* FrFePO4·6H2O (space group Imm2): r²SCAN+U energy above hull 0.0 meV/atom, density 3.13 g/cm³, formation energy with spin-orbit coupling -1.441 eV/atom
* LiTaF6 (space group R-3): r2SCAN meta-GGA energy above hull 0.0 meV/atom, cohesive energy 5.34 eV/atom, density 4.71 g/cm³, formation energy with spin-orbit coupling -3.490 eV/atom